Computed values

Pb6S5Te (space group P2/m), (110) surface, 11.0 Å film / r2SCAN+rVV10 / surface ionization energy: 5.0 eV